First-principles data

* Mn2Pd5Zn [Pbam]: r2SCAN largest local moment 4.15 μ_B, μ$_{0M}$ 0.89 T, abs((N_↑ − N_↓)/(N_↑ + N_↓)) at E$_{F}$ 8 %, energetic preference for ferromagnetism over the lowest-lying alternative ordering 44 meV per magnetic atom
* AgAlIn2 [Amm2]: PBEsol lowest optical-branch frequency at the BZ center (negative for an imaginary mode) 66.27 cm-1
* NaCsS [No. 129]: r2SCAN bulk modulus 23 GPa
* InZnYSe$_{3}$ [No. 63], electrons: r2SCAN + SOC maximum S²σ/τ at 300 K 33 ×10¹⁰ W/(m K² s), maximum S²σ/τ at 600 K 68 ×10¹⁰ W/(m K² s), maximum S²σ/τ at 900 K 92 ×10¹⁰ W/(m K² s)
* GaNb$_{2}$ [No. 140]: r2SCAN Drude plasma frequency 3.82 eV, rms electron group velocity at E$_{F}$ 4.21 ×10⁵ m/s, product of resistivity and mean free path 14.5 ×10⁻¹⁶ Ω m², ω$_{p}$,min 3.47 eV, ħω_p (max) 4.44 eV, resistivity–mean free path product along the best axis 10.2 ×10⁻¹⁶ Ω m²
* Ga$_{2}$AuLa$_{3}$ [No. 123]: r2SCAN formation energy per atom -0.7 eV atom⁻¹
* Al$_{3}$PdSr$_{3}$Si$_{2}$ [No. 189]: r2SCAN absorption cross section per unit volume of a small sphere in water from 400 to 700 nm 16 μm²/μm³, absorption cross section per unit volume of a small sphere in water from 700 to 1350 nm 5.0 μm²/μm³
* SnGaCa$_{2}$ [No. 11]: r2SCAN Ca-3d N(E$_{F}$) per eV per Ca atom 0.30, Ga-4s N(E$_{F}$) per eV per Ga atom 0.012, Ga-4p N(E$_{F}$) per eV per Ga atom 0.54, Sn-5s N(E$_{F}$) per eV per Sn atom 0.006, Sn-5p N(E$_{F}$) per eV per Sn atom 0.24